| Compound | Symmetry | Method | Result |
|---|---|---|---|
| Ru2 Sc3 Y1 | P4/mmm | r2SCAN | Y-site V_zz -7.31 ×10²¹ V/m²; asymmetry parameter of the electric field gradient at Y 0.00; Ru-site V_zz 3.53 ×10²¹ V/m²; asymmetry parameter of the electric field gradient at Ru 0.00; magnitude of e²qQ/h at the Ru site 39.3 MHz; Ru NQR frequency ν_NQR (highest line) 11.8 MHz |
| Ge2 Rh1 Ru1 Yb1 | I4̄m2 | r2SCAN | Ru-site V_zz 1.12 ×10²¹ V/m²; asymmetry parameter of the electric field gradient at Ru 0.00; magnitude of e²qQ/h at the Ru site 12.4 MHz; Ru NQR frequency ν_NQR (highest line) 3.73 MHz; Rh-site V_zz 3.35 ×10²¹ V/m²; asymmetry parameter of the electric field gradient at Rh 0.00 |
| CaZrAl4 | F-43m | r2SCAN | Ca-site V_zz 0.00 ×10²¹ V/m²; Zr-site V_zz 0.00 ×10²¹ V/m²; Al-site V_zz 0.94 ×10²¹ V/m²; asymmetry parameter of the electric field gradient at Al 0.00; magnitude of e²qQ/h at the Al site 3.34 MHz; Al NQR frequency ν_NQR (highest line) 1.00 MHz |
| H2 Nb3 Sn1 | Ama2 | r2SCAN | Sn-site V_zz 1.68 ×10²¹ V/m²; asymmetry parameter of the electric field gradient at Sn 0.16 |
| Sr3NiZn2 | Pnma | r2SCAN | Ni-site V_zz 1.51 ×10²¹ V/m²; asymmetry parameter of the electric field gradient at Ni 0.01; magnitude of e²qQ/h at the Ni site 5.91 MHz; Ni NQR frequency ν_NQR (highest line) 2.96 MHz |
| K1 O12 P4 Pr1 | C2/c | r2SCAN | K-site V_zz -0.93 ×10²¹ V/m²; asymmetry parameter of the electric field gradient at K 0.50; magnitude of e²qQ/h at the K site 1.35 MHz; K NQR frequency ν_NQR (highest line) 0.703 MHz |
| Ba1 Co4 P4 Y1 | P4/mmm | r2SCAN | Ba-site V_zz -10.1 ×10²¹ V/m²; asymmetry parameter of the electric field gradient at Ba 0.00; magnitude of e²qQ/h at the Ba site 57.5 MHz; Ba NQR frequency ν_NQR (highest line) 28.8 MHz; Y-site V_zz -1.64 ×10²¹ V/m²; asymmetry parameter of the electric field gradient at Y 0.00 |
| Ba1 S4 Sn2 | Pnma | r2SCAN+rVV10 | Ba-site V_zz 6.50 ×10²¹ V/m²; asymmetry parameter of the electric field gradient at Ba 0.00; magnitude of e²qQ/h at the Ba site 37.1 MHz; Ba NQR frequency ν_NQR (highest line) 18.6 MHz |
| I6 In5 Na1 | C2/m | r2SCAN+rVV10 | Na-site V_zz 0.26 ×10²¹ V/m²; asymmetry parameter of the electric field gradient at Na 0.11; magnitude of e²qQ/h at the Na site 0.645 MHz; Na NQR frequency ν_NQR (highest line) 0.323 MHz |
| NiSbAs | Pmn21 | r2SCAN | Ni-site V_zz 0.64 ×10²¹ V/m²; asymmetry parameter of the electric field gradient at Ni 0.15; magnitude of e²qQ/h at the Ni site 2.52 MHz; Ni NQR frequency ν_NQR (highest line) 1.26 MHz; Sb-site V_zz 8.06 ×10²¹ V/m²; asymmetry parameter of the electric field gradient at Sb 0.65 |
| Ir2 La8 Pd1 Ru1 | P2/m | r2SCAN | Ru-site V_zz -7.27 ×10²¹ V/m²; asymmetry parameter of the electric field gradient at Ru 0.36; magnitude of e²qQ/h at the Ru site 80.9 MHz; Ru NQR frequency ν_NQR (highest line) 23.7 MHz; Pd-site V_zz 7.77 ×10²¹ V/m²; asymmetry parameter of the electric field gradient at Pd 0.61 |
| Au5 In1 La1 | I4̄m2 | r2SCAN | La-site V_zz -3.50 ×10²¹ V/m²; asymmetry parameter of the electric field gradient at La 0.00; magnitude of e²qQ/h at the La site 17.4 MHz; La NQR frequency ν_NQR (highest line) 3.73 MHz; In-site V_zz -5.61 ×10²¹ V/m²; asymmetry parameter of the electric field gradient at In 0.00 |
| As1 O1 Th1 Ti1 | P4/nmm | r2SCAN | O-site V_zz 0.76 ×10²¹ V/m²; asymmetry parameter of the electric field gradient at O 0.09; magnitude of e²qQ/h at the O site 0.474 MHz; O NQR frequency ν_NQR (highest line) 0.142 MHz |
| Na4 Pu3 S8 Sc1 | R3̄m | r2SCAN | Sc-site V_zz 0.21 ×10²¹ V/m²; asymmetry parameter of the electric field gradient at Sc 0.00; magnitude of e²qQ/h at the Sc site 1.11 MHz; Sc NQR frequency ν_NQR (highest line) 0.238 MHz |
| C₁₄H₈Cl₃N₃O₅Pb | P1̄ | r2SCAN+rVV10 | Pb-site V_zz -17.5 ×10²¹ V/m²; asymmetry parameter of the electric field gradient at Pb 0.35 |
| Ca2RuPt3Si4 | P-4m2 | r2SCAN | Ca-site V_zz 0.83 ×10²¹ V/m²; asymmetry parameter of the electric field gradient at Ca 0.28; magnitude of e²qQ/h at the Ca site 0.823 MHz; Ca NQR frequency ν_NQR (highest line) 0.175 MHz; asymmetry parameter of the electric field gradient at Ru 0.00 |
| Al2 Pd4 Y3 | C2/m | r2SCAN | Al-site V_zz 3.43 ×10²¹ V/m²; asymmetry parameter of the electric field gradient at Al 0.15; magnitude of e²qQ/h at the Al site 12.2 MHz; Al NQR frequency ν_NQR (highest line) 3.64 MHz |
| Au4 Ba1 La1 | I4̄m2 | r2SCAN | Ba-site V_zz 1.48 ×10²¹ V/m²; asymmetry parameter of the electric field gradient at Ba 0.00; magnitude of e²qQ/h at the Ba site 8.46 MHz; Ba NQR frequency ν_NQR (highest line) 4.23 MHz; La-site V_zz 4.21 ×10²¹ V/m²; asymmetry parameter of the electric field gradient at La 0.00 |
| Co1 Ga1 La3 S7 | P6₃ | r2SCAN | La-site V_zz -10.4 ×10²¹ V/m²; asymmetry parameter of the electric field gradient at La 0.87; magnitude of e²qQ/h at the La site 51.6 MHz; La NQR frequency ν_NQR (highest line) 10.2 MHz; Co-site V_zz -9.33 ×10²¹ V/m²; asymmetry parameter of the electric field gradient at Co 0.45 |
| Ti2Ta8Ru | C2/m | r2SCAN | Ti-site V_zz -0.45 ×10²¹ V/m²; asymmetry parameter of the electric field gradient at Ti 0.98; magnitude of e²qQ/h at the Ti site 2.70 MHz; Ti NQR frequency ν_NQR (highest line) 0.519 MHz; Ru-site V_zz 1.02 ×10²¹ V/m²; asymmetry parameter of the electric field gradient at Ru 0.66 |
| Ca3 In3 Pd1 Sn2 | P6̄2m | r2SCAN | Ca-site V_zz -0.72 ×10²¹ V/m²; asymmetry parameter of the electric field gradient at Ca 0.56; magnitude of e²qQ/h at the Ca site 0.711 MHz; Ca NQR frequency ν_NQR (highest line) 0.147 MHz; Pd-site V_zz 2.26 ×10²¹ V/m²; asymmetry parameter of the electric field gradient at Pd 0.00 |
| Cu1 Gd2 K1 S4 | Cmcm | r2SCAN | K-site V_zz 0.64 ×10²¹ V/m²; asymmetry parameter of the electric field gradient at K 0.74; magnitude of e²qQ/h at the K site 0.930 MHz; K NQR frequency ν_NQR (highest line) 0.506 MHz; Gd-site V_zz 2.09 ×10²¹ V/m²; asymmetry parameter of the electric field gradient at Gd 0.20 |
| Al2 Mg1 Zn6 | Immm | r2SCAN | Mg-site V_zz 0.29 ×10²¹ V/m²; asymmetry parameter of the electric field gradient at Mg 0.92; magnitude of e²qQ/h at the Mg site 1.41 MHz; Mg NQR frequency ν_NQR (highest line) 0.378 MHz; Al-site V_zz 0.97 ×10²¹ V/m²; asymmetry parameter of the electric field gradient at Al 0.68 |
| Se6 Sn1 Tl2 U2 | C2/m | r2SCAN+rVV10 | Tl-site V_zz -5.18 ×10²¹ V/m²; asymmetry parameter of the electric field gradient at Tl 0.01; Sn-site V_zz -1.72 ×10²¹ V/m²; asymmetry parameter of the electric field gradient at Sn 0.10 |